crystal; symmetry; system; functional; remark; result
DyPS4; I4_1/acd, #142; S vacancy (V_S), 32g (0.09, 0.11, 0.0); DD-RSH-CAM; "further charges may be stable; 4f levels left out"; "double donor level (+2/+1) above Ev 1.04 eV; double donor level (+2/+1) below Ec 2.67 eV; donor level (+1/0) above Ev 1.37 eV; donor level (+1/0) below Ec 2.34 eV"
FeMgC2; P6_3/mmc, #194; -; r2SCAN meta-GGA; -; "largest atom-resolved magnetic moment 2.52 Bohr magnetons; net magnetization 0.00 T; spin polarization ratio at the Fermi energy (absolute value) 0.00 %; energy of the lowest non-ferromagnetic order relative to the ferromagnetic state -14.7 meV per magnetic atom"
Zn3SeS2; Cc, #9; -; r2SCAN meta-GGA; -; "vibrational Helmholtz free energy at 50 K 35 meV atom⁻¹; vibrational Helmholtz free energy at 100 K 32 meV atom⁻¹; vibrational Helmholtz free energy at 200 K 14 meV atom⁻¹; vibrational Helmholtz free energy at 298 K -13 meV atom⁻¹; vibrational Helmholtz free energy at 600 K -141 meV atom⁻¹; vibrational Helmholtz free energy at 1000 K -368 meV atom⁻¹"
Al4InAs2Sb3; R3m, #160; -; SevenNet-0 (machine-learned potential); -; "isotropic shear modulus μ (Hill approximation) 18.10 GPa; VRH Young's modulus 48.44 GPa; elastic constant C11 73.04 GPa; elastic constant C12 35.56 GPa; elastic constant C13 36.35 GPa; elastic constant C33 88.84 GPa"
Pd4ScHfMg2Sr2; C222, #21; -; r2SCAN meta-GGA; -; E_f -0.56 eV/atom
W2FePt; P4/mmm; -; r2SCAN meta-GGA; -; "rigidity modulus 123 GPa; modulus of elasticity in tension 320 GPa; ν 0.30; density 17.6 g/cm³; bulk modulus of elasticity 271 GPa; universal anisotropy index A^U 2.1"
HfAgBaNaSe4; I-4, #82; -; HSE06 hybrid DFT; -; "calculated minimum direct band gap 2.527 eV; hole eff. mass (directional harmonic avg.) 0.653 m₀"
MoCuAsS; R3m; -; r2SCAN+rVV10; -; energy relative to competing phases 77 meV atom⁻¹